Simulation summary

HSE06 hybrid DFT run on MgZn2Se3 (space group Cc) finished: κL along the highest-κL direction (BTE, HSE06, 300 K) = 12.23 W m⁻¹ K⁻¹